Computed values

rock salt TiC in Fm-3m by DFT-PBEsol => unit cell volume 79.39 Å³, number of formula units Z 4
CsMgF3 in Pm-3m by PET-MAD-S 1.6 (machine-learned potential) => cell volume V (Z = 1) 73.65 Å³
Zr5Sb3S in P63/mcm by DFT-r2SCAN => conventional cell volume (18 atoms) 377.8 Å³
V2NiB in I-4 by DFT-PBE => cell volume (Z = 8) 342.1 Å³, volume per atom 10.69 Å³
PdPtZn10 in C2/m by DFT-r2SCAN => unit cell volume 334.0 Å³, number of formula units Z 2, volume per atom 13.92 Å³
6R-CaGe2 in R-3m by PET-OMat-S (machine-learned potential) => unit cell volume (hexagonal axes, Z = 6) 433.1 Å³
ScTaPd2Sn2 in Pmn21 by DFT-r2SCAN => cell volume 246.7 Å³, number of formula units Z 2
ilmenite-type LiTaO3 by DFT-r2SCAN => cell volume V (hexagonal axes) 335.1 Å³, number of formula units Z 6
FeBON in Pmc21 by DFT-r2SCAN => unit-cell volume 64.32 Å³, number of formula units Z 2
Mg4GaSn in P4/mmm by PET-OMAD-S (machine-learned potential) => unit cell volume (6 atoms) 143.7 Å³
GeSi4C4Sn in P3m1 by MACE-MPA-0 (machine-learned potential) (remark: doubtful: it relaxed to a cell whose proportions differ from the given one's by over 8%) => unit cell volume 134.4 Å³, number of formula units Z 1
CoNi2Si6 in Immm by DFT-PBEsol => unit cell volume 229.0 Å³, number of formula units Z 2
TaSbSe5 in Pm by DFT-PBE => cell volume (7 atoms) 279.1 Å³
Cu3Si5P8 in P-4 by DFT-r2SCAN => unit cell volume 284.2 Å³, number of atoms in the cell 16, volume per atom 17.76 Å³
ScRuGa in Cmcm by MACE-MPA-0 (machine-learned potential) => conventional cell volume (Z = 4) 206.4 Å³, volume per atom 17.20 Å³
Fe2IrAl3 in P4/mmm by MACE-MPA-0 (machine-learned potential) => unit-cell volume 74.37 Å³, number of atoms in the cell 6
Ni2CuAl5 in Imm2 by DFT-PBEsol => unit cell volume (Z = 2) 209.9 Å³
Ba2RuPbO6 in P4/mmm by MACE-MPA-0 (machine-learned potential) => volume of the unit cell 152.0 Å³, number of formula units Z 1, volume per atom 15.20 Å³
PdPt4Ni3 in I4/mmm by PET-OMat-S (machine-learned potential) => cell volume (Z = 2) 221.9 Å³
In3Al2As3P2 in Cm by DFT-PBEsol => cell volume V 495.2 Å³, number of formula units Z 2, volume per atom 24.76 Å³
Cd4ZnSe3S2 in Cm by Stillinger-Weber (force field) => cell volume (20 atoms) 508.7 Å³
Rb2VOF5 in Imm2 by DFT-r2SCAN => cell volume 403.6 Å³, number of formula units Z 2, volume per atom 22.42 Å³
U2CN in I41/amd by DFT-PBE => cell volume V (Z = 4) 237.0 Å³
CuMn4PaS8 in R3m by DFT-r2SCAN => unit-cell volume (hexagonal axes, 42 atoms) 835.4 Å³, volume per atom 19.89 Å³